tetragonal LaOF | DFT-r2SCAN | main component Vzz of the EFG tensor at La 3.51 ×10²¹ V/m² | EFG asymmetry (La) 0.00 | magnitude of e²qQ/h at the La site 17.5 MHz | highest La NQR frequency 3.74 MHz | main component Vzz of the EFG tensor at O 0.148 ×10²¹ V/m² | EFG asymmetry (O) 0.00
Sr(NH₃)₂Cl₂ (C2/m, monoclinic) | r²SCAN+rVV10 | main component Vzz of the EFG tensor at Sr -6.30 ×10²¹ V/m² | EFG asymmetry (Sr) 0.61 | magnitude of e²qQ/h at the Sr site 46.5 MHz | highest Sr NQR frequency 7.51 MHz | main component Vzz of the EFG tensor at N -7.17 ×10²¹ V/m² | EFG asymmetry (N) 0.04
Sc₄CuC₂S (P6̄m2, hexagonal) | DFT-r2SCAN | main component Vzz of the EFG tensor at Cu 7.25 ×10²¹ V/m² | EFG asymmetry (Cu) 0.00 | magnitude of e²qQ/h at the Cu site 38.6 MHz | highest Cu NQR frequency 19.3 MHz | main component Vzz of the EFG tensor at C 0.52 ×10²¹ V/m² | EFG asymmetry (C) 0.00
TaNi₉Si₂ (P4/mmm, tetragonal) | DFT-r2SCAN | main component Vzz of the EFG tensor at Ta 5.66 ×10²¹ V/m² | EFG asymmetry (Ta) 0.00 | magnitude of e²qQ/h at the Ta site 434 MHz | highest Ta NQR frequency 92.9 MHz | main component Vzz of the EFG tensor at Si 0.17 ×10²¹ V/m² | EFG asymmetry (Si) 0.00
Cs₂NaCrH₆ (P3̄m1, trigonal) | DFT-r2SCAN | main component Vzz of the EFG tensor at H 0.56 ×10²¹ V/m² | EFG asymmetry (H) 0.23 | magnitude of e²qQ/h at the H site 0.039 MHz | highest H NQR frequency 0.031 MHz
Ti6NbZn (P4/mmm) | DFT-r2SCAN | main component Vzz of the EFG tensor at Nb 0.90 ×10²¹ V/m² | EFG asymmetry (Nb) 0.00 | magnitude of e²qQ/h at the Nb site 6.93 MHz | highest Nb NQR frequency 1.15 MHz | main component Vzz of the EFG tensor at Zn 1.75 ×10²¹ V/m² | EFG asymmetry (Zn) 0.00
Yb₃Pd₂Ga₉ (Immm, orthorhombic) | DFT-r2SCAN | main component Vzz of the EFG tensor at Pd -1.62 ×10²¹ V/m² | EFG asymmetry (Pd) 0.25 | magnitude of e²qQ/h at the Pd site 25.8 MHz | highest Pd NQR frequency 7.66 MHz
Zr₅TiZn₄ (P4/mmm, tetragonal) | DFT-r2SCAN | main component Vzz of the EFG tensor at Ti 3.15 ×10²¹ V/m² | EFG asymmetry (Ti) 0.00 | magnitude of e²qQ/h at the Ti site 18.8 MHz | highest Ti NQR frequency 4.04 MHz